Crystal & Symmetry & Case & Method & Remark & Result \\
\hline
rhombohedral CeMgPO & R-3m, #166 & - & BEEF-vdW & doubtful: it includes the strain energy of another functional's geometry & formation energy from the elements -2.00 eV atom⁻¹ \\
monoclinic Ba5Sb8S17 & C2/c, #15 & - & HSE06 hybrid DFT & - & computed energy gap 2.35 eV \\
monoclinic AuAsSe & P2_1/c, #14 & - & r²SCAN+rVV10 shifted to the HSE06 gap & - & static refractive index n(0) 4.02; ion-clamped dielectric constant 16.2; index of refraction at 589 nm 4.52; optical anisotropy Δn in the long-wavelength limit 1.209; Δn at 589 nm 2.010; direct absorption onset at α = 1 μm⁻¹ 1.06 eV \\
tetragonal Mg2CuAl(110) & P4mm, #99 & t_film = 8.5 Å & EAM (force field) & - & surface energy γ 0.68 J m-2 \\